AgAu(CN)$_4$ in #13
functional: r2SCAN
formation energy: 0.56 eV/atom

CaZrGe$_2$O$_7$ in #5
functional: r2SCAN
formation energy: -2.68 eV/atom

Mo$_2$O$_2$BrCl$_5$ in #7
functional: r2SCAN+U+rVV10
formation energy: -1.22 eV/atom

Bi$_2$SeS$_2$ in #62, no spin
functional: r2SCAN
formation energy: -0.42 eV/atom

scandium selenide Sc$_2$Se$_3$ in #71
functional: r2SCAN+SOC
remark: doubtful: it includes the strain energy of another functional's geometry
formation energy: -1.48 eV/atom

Al$_4$Sb$_2$O$_9$ in #55
functional: r2SCAN
formation energy: -2.69 eV/atom

Mg$_2$Si$_2$P$_3$As in #5
functional: r2SCAN
formation energy: -0.50 eV/atom

lithium protactinium uranium sulfide Li$_4$PaU$_3$S$_8$ in #166
functional: r2SCAN
formation energy: -1.73 eV/atom

Fe$_2$NiGa intermetallic in #139
functional: r2SCAN
formation energy: -0.14 eV/atom

SrIrAs in P63/mmc
functional: r2SCAN
formation energy: -0.81 eV/atom

platinum nickel silicide Pt$_5$NiSi$_3$ in #38
functional: LDA
remark: doubtful: it includes the strain energy of another functional's geometry
formation energy: -0.67 eV/atom

Al$_3$BP$_4$ in #38
functional: PET-OMat-S (machine-learned potential)
formation energy: -0.39 eV/atom

cesium strontium chloride Cs$_6$SrCl$_8$ in #148
functional: r2SCAN+rVV10
formation energy: -2.43 eV/atom

HfZr$_3$O$_6$S$_2$ in #54
functional: r2SCAN
formation energy: -3.24 eV/atom

Sr$_5$Al$_{10}$Si$_{14}$O$_{48}$ in #1
functional: r2SCAN
formation energy: -3.19 eV/atom

FeCo2Al4 in R-3m
functional: r2SCAN
formation energy: -0.33 eV/atom